Formula; Symmetry; Theory; Largest principal refractive index in the long-wavelength limit; Single-oscillator energy E0 [eV]
LiSr2Ac3Al2Ta2O15; #167; r2SCAN with the gap of HSE06, with independent particles; 2.02; 10.3
β-quartz SiO2; -; r2SCAN with the gap of HSE06, with independent particles; 1.49; 15.2